formula & symmetry & system & functional & remark & Ead of Cl using r²SCAN [eV] \\
\hline
Ni₆ZnGa₅ & P3̄m1 & slab: large & DFT (r2SCAN) & −1.30 eV on another face & -1.01 \\